Calculated properties

At the r2SCAN level, Hf2Cr3Si [P6_3/mmc] shows a unit cell volume (Z = 2) of 180.1 Å³.
At the PBEsol level, SrAl2HfO6 [R3] shows a cell volume V (hexagonal axes, 30 atoms) of 315.3 Å³.